{"formula": "CNTh2 (10-14)", "sg": "No. 166", "xc": "r2SCAN", "surface energy [J/m2]": 1.0}
{"formula": "CScSnZr", "sg": "No. 186", "xc": "PBEsol + spin-orbit coupling", "electron phonon coupling lambda": 0.18, "three lowest branches share of lambda [%]": 17, "superconducting temperature [K]": 0.00, "superconducting temperature anisotropic [K]": 0.00, "Sommerfeld coefficient with phonon enhancement [mJ/(K² mol of formula units)]": 2.8, "states of both spins at Fermi level [per eV per atom]": 0.25}
{"formula": "Chevrel phase Mo6Se8Yb", "xc": "r2SCAN", "states at Fermi level with spin-orbit coupling [per eV per atom]": 0.88}
{"formula": "Ag2Ga2S3Se", "sg": "No. 5", "case": "at 300 K", "xc": "r2SCAN", "cubic forces at classical thermal displacements percent of harmonic": 22, "four phonon percent of heat carrying phonons scattering": 27, "tunnelling percent of conductivity": 15}